Computed values

[r2SCAN+U] BaGdNiFeO5 (space group P4mm, No. 99): main component Vzz of the EFG tensor at Fe = 1.55 ×10²¹ V/m², η of the EFG at Fe = 0.02
[r2SCAN+U] MgZn6V12O24 (space group P1): main component Vzz of the EFG tensor at Mg = -0.68 ×10²¹ V/m², η of the EFG at Mg = 0.66, magnitude of e²qQ/h at the Mg site = 3.25 MHz, frequency of the uppermost Mg NQR line = 0.911 MHz
[r²SCAN] Na4CuAgP2 (space group C2/m, No. 12): main component Vzz of the EFG tensor at Na = -0.64 ×10²¹ V/m², η of the EFG at Na = 0.44, magnitude of e²qQ/h at the Na site = 1.60 MHz, frequency of the uppermost Na NQR line = 0.823 MHz, main component Vzz of the EFG tensor at Cu = -9.50 ×10²¹ V/m², η of the EFG at Cu = 0.26
[r²SCAN] EuGa (space group C2/m, No. 12): main component Vzz of the EFG tensor at Ga = 2.57 ×10²¹ V/m², η of the EFG at Ga = 0.04, magnitude of e²qQ/h at the Ga site = 10.6 MHz, frequency of the uppermost Ga NQR line = 5.32 MHz
[r²SCAN] ScCo2Sn (space group P63/mmc, No. 194): main component Vzz of the EFG tensor at Sc = 5.59 ×10²¹ V/m², η of the EFG at Sc = 0.10, magnitude of e²qQ/h at the Sc site = 29.7 MHz, frequency of the uppermost Sc NQR line = 6.37 MHz, main component Vzz of the EFG tensor at Co = 1.57 ×10²¹ V/m², η of the EFG at Co = 0.86
[r2SCAN+rVV10] BaAu2AsSe4 (space group I222, No. 23): main component Vzz of the EFG tensor at Ba = -5.84 ×10²¹ V/m², η of the EFG at Ba = 0.90, magnitude of e²qQ/h at the Ba site = 33.4 MHz, frequency of the uppermost Ba NQR line = 18.8 MHz, main component Vzz of the EFG tensor at As = -1.14 ×10²¹ V/m², η of the EFG at As = 0.64
[r²SCAN] YHfZn4 (space group Pmmm): main component Vzz of the EFG tensor at Y = -2.31 ×10²¹ V/m², η of the EFG at Y = 0.02, main component Vzz of the EFG tensor at Hf = -24.7 ×10²¹ V/m², η of the EFG at Hf = 0.05, magnitude of e²qQ/h at the Hf site = 2010 MHz, frequency of the uppermost Hf NQR line = 431 MHz
[r²SCAN] Li2SiAs2 (space group Ibam, No. 72): main component Vzz of the EFG tensor at As = -16.2 ×10²¹ V/m², η of the EFG at As = 0.96, magnitude of e²qQ/h at the As site = 122 MHz, frequency of the uppermost As NQR line = 69.7 MHz